DFT results

Task: estimate the r2SCAN result for Sc2S3 [Pnma].
Answer: VB1–VB2 splitting 0.04 eV

Q: What does r2SCAN give for ScAlTeO6 [P-31c]?
A: The VB1–VB2 splitting is 0.00 eV.

Task: estimate the r²SCAN+rVV10 result for BaMg2ZnSe4 [Cmcm].
Answer: VB1–VB2 splitting 0.10 eV

Task: estimate the r2SCAN result for Li4NH [I41/a].
Answer: VB1–VB2 splitting 0.00 eV

Task: estimate the r2SCAN result for La2O2Se [P63/mmc].
Answer: VB1–VB2 splitting 0.00 eV

Q: What does r2SCAN give for SrCaCl2F2 [P4/nmm]?
A: The VB1–VB2 splitting is 0.00 eV.

Task: estimate the r2SCAN result for LiScPdSn [F-43m].
Answer: VB1–VB2 splitting 0.20 eV

Task: estimate the r²SCAN+rVV10 result for C9H16N2O3 [P-1].
Answer: VB1–VB2 splitting 0.28 eV

Task: estimate the r²SCAN+rVV10 result for KLaP2Se6 [P21/c].
Answer: VB1–VB2 splitting 0.00 eV

Q: What does r2SCAN give for K4Sr(CN2)3 [Im-3m]?
A: The VB1–VB2 splitting is 0.00 eV.

Task: estimate the r²SCAN+rVV10 result for Cs2Cd2Te2S [C2/m].
Answer: VB1–VB2 splitting 0.10 eV

Task: estimate the r²SCAN+rVV10 result for Sr3CaSe4 [Cmmm].
Answer: VB1–VB2 splitting 0.00 eV

Task: estimate the r²SCAN+rVV10 result for K2Ge3As3 [Pnnm].
Answer: VB1–VB2 splitting 0.00 eV

Q: What does r²SCAN+rVV10 give for Rb2LiRhCl6 [P-3m1]?
A: The VB1–VB2 splitting is 0.00 eV.

Q: What does r2SCAN give for Ca2P2O7 [P21/c]?
A: The VB1–VB2 splitting is 0.00 eV.

Task: estimate the r2SCAN result for SnWO4 [P21/c].
Answer: VB1–VB2 splitting 0.00 eV

Q: What does r²SCAN+rVV10 give for C9H7BrO2 [P1]?
A: The VB1–VB2 splitting is 0.01 eV.

Task: estimate the r2SCAN result for BiScGeO5 [C2/c].
Answer: VB1–VB2 splitting 0.32 eV

Q: What does r²SCAN+rVV10 give for C5H8ClNO3 [P212121]?
A: The VB1–VB2 splitting is 0.00 eV.

Task: estimate the r2SCAN result for Tl3(CO3)F [P63/m].
Answer: VB1–VB2 splitting 0.00 eV

Q: What does r2SCAN give for Sc2NiPdSb2 [Pm]?
A: The VB1–VB2 splitting is 0.00 eV.

Task: estimate the r2SCAN result for SnO(SO4) [C2/c].
Answer: VB1–VB2 splitting 0.14 eV

Q: What does r2SCAN give for CaSbF5 [Cc]?
A: The VB1–VB2 splitting is 0.14 eV.

Q: What does r²SCAN+rVV10 give for Cs2Ce2MgSe6 [C2/m]?
A: The VB1–VB2 splitting is 0.00 eV.